DFT results

compound; symmetry; method; result
HfVO4; Pc; DFT (PBEsol); "volume of the conventional unit cell 124.5 Å³; number of formula units Z 2"
TaNb3CN; Imm2; r²SCAN+SOC; "volume of the unit cell 167.1 Å³; number of formula units Z 2; volume per atom 13.92 Å³"
AgCoF5; C2/c; DFT (r2SCAN); "unit-cell volume (28 atoms) 383.6 Å³; volume per atom 13.70 Å³"
VCo2Ni5; Fmm2; DFT (r2SCAN); "unit cell volume 346.2 Å³; number of atoms in the cell 32"